Simulation summary

Calculations on tetragonal Li2AgSO4F (space group P-42m, #111) with HSE03+SOC (remark: doubtful: the cell and its end members may not have kept one structure) yield a mixing enthalpy with respect to P-43m Ag3SO4F and P-43m Li3SO4F of 52.93 meV per atom.